Calculated properties

r²SCAN gives a pair made of substitutional Ba on the Hf site and substitutional Nb on the Hf site in monoclinic hafnium oxide a binding energy of the complex for Ba$_\text{Hf}^{2-}$ + Nb$_\text{Hf}^{1+}$ ⇌ (Ba$_\text{Hf}$-Nb$_\text{Hf}$)$^{1-}$ (energy released on pairing) of 0.69 eV, a binding energy of the complex for Ba$_\text{Hf}^{2-}$ + Nb$_\text{Hf}^{0}$ ⇌ (Ba$_\text{Hf}$-Nb$_\text{Hf}$)$^{2-}$ (energy released on pairing) of 0.26 eV and a binding energy of the complex for Ba$_\text{Hf}^{2-}$ + Nb$_\text{Hf}^{1-}$ ⇌ (Ba$_\text{Hf}$-Nb$_\text{Hf}$)$^{3-}$ (energy released on pairing) of -0.25 eV.